| compound | theory | γ_int [J/m²] |
|---|---|---|
| LaTe–InP(110) interface | DFT (r2SCAN) | 0.10 |
| Pd2Ga on GaN(0001) | DFT (r2SCAN) | 1.66 |
| Ta2C–AlN(0001) interface | DFT (r2SCAN) | 1.83 |
| Ta2B–Ge(001) interface | DFT (r2SCAN) | 1.35 |
| Y5Ge3–CdZnTe2(001) interface | DFT (r2SCAN) | -0.70 |
| Pd3P–InAlAs2(001) interface | DFT (r2SCAN) | 0.54 |
| Ti5Sn3 on Si(001) | DFT (r2SCAN) | 0.03 |
| NiGe–Ga2AsP(110) interface | DFT (r2SCAN) | 1.15 |
| ErAu on GaN(0001) | DFT (r2SCAN) | 0.65 |
| Na–AlSb(110) interface | DFT (r2SCAN) | -1.20 |
| ScIn3–O-terminated diamond(001) interface | DFT (r2SCAN) | -3.62 |
| TiP–β-Ga2O3(100) interface | DFT (r2SCAN) | -0.56 |
| Ta3Sb–c-BN(110) interface | DFT (r2SCAN) | 3.28 |
| TiC–AlN(10-10) interface | DFT (r2SCAN) | 1.82 |
| TiN on 6H-SiC(0001) | DFT (r2SCAN) | 1.08 |
| YIr–c-BN(110) interface | DFT (r2SCAN) | 2.89 |
| Cr–F-terminated diamond(001) interface | DFT (r2SCAN) | -0.57 |
| ScP–Si(110) interface | DFT (r2SCAN) | 1.01 |
| ErSi–Si(001) interface, with Sn segregation | DFT (r2SCAN) | 0.99 |
| Ru–Ga2AsP(001) interface | DFT (r2SCAN) | 1.36 |
| Zr2Ni–6H-SiC(000-1) interface | DFT (r2SCAN) | 0.26 |
| TiSi–AlGaSb2(001) interface | DFT (r2SCAN) | 1.37 |
| CaSn3–Si(110) interface | DFT (r2SCAN) | 0.72 |
| RuO2–InP(001) interface | DFT (r2SCAN) | -2.30 |
| TiCu–ZnO(000-1) interface | DFT (r2SCAN) | -3.72 |
| LaPb3–c-BN(001) interface | DFT (r2SCAN) | 3.20 |
| YNi3–In2AsP(110) interface | DFT (r2SCAN) | -0.27 |
| Pt–BP(110) interface | DFT (r2SCAN) | -0.01 |
| Er3Si5 on Si(111), with segregated Y | DFT (r2SCAN) | -0.46 |
| ScPd3–Ge(111) interface | DFT (r2SCAN) | 0.26 |
| C49-TiSi2–Si(111) interface, with Al segregation | DFT (r2SCAN) | 1.32 |
| BaSi6 on AlGaN2(10-10) | DFT (r2SCAN) | 0.16 |